DFT results

| Compound | Symmetry | Theory | Remark | Result |
|---|---|---|---|---|
| Cs3MoO3Cl3 | R3 | DFT-PBEsol | - | conventional cell volume (hexagonal axes) 814.6 Å³; number of atoms in the cell 30 |
| Hg7Ag2 | P-31m | BEEF-vdW | doubtful: it relaxed to a cell whose proportions differ from the given one's by over 8% | conventional cell volume (9 atoms) 237.4 Å³ |
| InPSSe3 | P1 | DFT (r2SCAN) | - | conventional cell volume 167.6 Å³; number of atoms in the cell 6; volume per atom 27.93 Å³ |
| Tl2CuBeF6 | P-1 | DFT (r2SCAN) | - | conventional cell volume (20 atoms) 313.4 Å³ |
| Ni5Ta4O15 | P-3 | hybrid DFT (HSE06) | - | conventional cell volume (Z = 2) 515.0 Å³ |
| HfV2O6 | Pbcn | r2SCAN+U | - | conventional cell volume (Z = 4) 367.2 Å³ |
| Fe3Co2PdNi6 | Pm | DFT-PBEsol | - | conventional cell volume (Z = 1) 131.8 Å³ |
| BaCd2V2O8 | P-3 | DFT (r2SCAN) | - | conventional cell volume (13 atoms) 241.9 Å³ |
| Co3SbO6 | R3 | r2SCAN+U | - | conventional cell volume (hexagonal axes, Z = 3) 311.7 Å³ |
| K3Zn2HgSb3 | R32 | PET-OMat-S (machine-learned potential) | - | conventional cell volume (hexagonal axes) 921.0 Å³; number of formula units Z 3 |
| Ru3CoNiAl5 | P4mm | hybrid DFT (HSE06) | - | conventional cell volume 125.7 Å³; number of atoms in the cell 10; volume per atom 12.57 Å³ |
| Rb4K3O2I3 | Immm | r2SCAN+rVV10 | - | conventional cell volume (Z = 2) 829.4 Å³ |
| Cs3P2Cl9 | P-3m1 | DFT (r2SCAN) | - | conventional cell volume (14 atoms) 421.9 Å³ |
| KGaPu2Cl8 | P2/m | r2SCAN+U | - | conventional cell volume 392.4 Å³; number of formula units Z 1; volume per atom 32.70 Å³ |
| VAlSi10C12 | P-42m | DFT (r2SCAN) | - | conventional cell volume (24 atoms) 253.4 Å³ |
| Ba2YCo2F11 | P32 | r2SCAN+U | - | conventional cell volume 697.9 Å³; number of formula units Z 3 |
| CaMgIn | Pnma | DFT (r2SCAN) | - | conventional cell volume 330.0 Å³; number of formula units Z 4 |
| Al2GaB3N3P3 | P31m | DFT-PBE | - | conventional cell volume 141.1 Å³; number of formula units Z 1 |
| SrBi2O4 | C2 | optB86b-vdW | - | conventional cell volume (Z = 2) 260.1 Å³; volume per atom 18.58 Å³ |
| calcia | - | rigid-ion Morse (force field) | - | conventional cell volume (Z = 4) 108.9 Å³ |
| Y6NiS4 | Cmcm | DFT (r2SCAN) | - | conventional cell volume (44 atoms) 989.1 Å³ |
| Hf3Ti2In | Cmmm | DFT (r2SCAN) | - | conventional cell volume 244.4 Å³; number of formula units Z 2 |
| HgAlNO | Pmma | DFT-PBEsol | - | conventional cell volume 126.8 Å³; number of formula units Z 2; volume per atom 15.85 Å³ |
| LiCa4B3N6 | Im-3m | DFT (r2SCAN) | - | conventional cell volume 355.6 Å³; number of formula units Z 2; volume per atom 12.70 Å³ |
| La10Zn6O21 | Fmm2 | r2SCAN+U | - | conventional cell volume (Z = 4) 2075 Å³ |
| hcp tantalum metal | - | DFT-PBEsol | - | conventional cell volume 36.26 Å³; number of atoms in the cell 2 |
| W3TeSe2S3 | Cmc21 | r2SCAN+rVV10 | - | conventional cell volume 739.1 Å³; number of formula units Z 4 |
| Sc4MgRu5 | P4/mmm | DFT (r2SCAN) | - | conventional cell volume (10 atoms) 160.5 Å³; volume per atom 16.05 Å³ |
| Pb3GeSe4 | P4/mmm | DFT (r2SCAN) | - | conventional cell volume (8 atoms) 223.1 Å³ |
| Na2Ag2SnTe4 | C2/m | DFT (r2SCAN) | - | conventional cell volume 1117 Å³; number of formula units Z 4 |
| α-germanium monotelluride | - | DFT-PBE | - | conventional cell volume (hexagonal axes, 6 atoms) 172.4 Å³ |
| TaSe2H | R3m | r2SCAN+D3(BJ) | - | conventional cell volume (hexagonal axes) 202.4 Å³; number of atoms in the cell 12; volume per atom 16.86 Å³ |